crystal, space group, theory, result
Na₂TlTaSe₄, "I4̄2m, #121", r²SCAN, unit-cell volume 447.6 Å³; number of atoms in the cell 16
TaNbSe₃Te, "P3m1, #156", r²SCAN+rVV10, unit-cell volume (6 atoms) 142.2 Å³